First-principles data

Crystal & Symmetry & Method & Gain of a spin spiral over the lowest collinear order [meV per magnetic atom] & Angle from collinear of the spiral's nearest spins that turn [°] & Twist of the spin spiral [° per nm] \\
\hline
NiVTe2 & Pmna & r²SCAN+rVV10 & 0.0 & 0.00 & 0 \\